First-principles data

Calculations on Ag2CdSnS4 in I-42m with DFT (PBEsol) (remark: without LO-TO splitting) yield a highest zone-center phonon of 328 cm⁻¹.
Calculations on Ti2WRu in Fm-3m with DFT (PBEsol) (remark: without LO-TO splitting) yield a highest zone-center phonon of 280 cm⁻¹.
With r2SCAN meta-GGA, we obtain for MgTaCu2 in Fm-3m (remark: without LO-TO splitting) a highest zone-center phonon of 302 cm⁻¹.
Calculations on K2Na2SeTe in P4mm with DFT (PBEsol) (remark: without LO-TO splitting) yield a highest zone-center phonon of 199 cm⁻¹.
Calculations on Ca2MnO3 in P-3m1 with r²SCAN+U (remark: without LO-TO splitting) yield a highest zone-center phonon of 524 cm⁻¹.
Calculations on Ni5Ge in C2/m with PET-OMat-S (machine-learned potential) (remark: without LO-TO splitting) yield a highest zone-center phonon of 286 cm⁻¹.
Calculations on Ag2Hf(BO3)2 in C2/m with r2SCAN meta-GGA (remark: has imaginary modes; without LO-TO splitting) yield a highest zone-center phonon of 1285 cm⁻¹.
With LC-ωPBE, we obtain for Cu2GaBS4 in I-4 ([100] axis strained uniaxially by +3%) (remark: without LO-TO splitting) a highest zone-center phonon of 702 cm⁻¹.